Computed values

r²SCAN gives LuAsP4 (#11) a volume of the unit cell of 243.7 Å³, a number of atoms in the cell of 12 and a volume per atom of 20.31 Å³.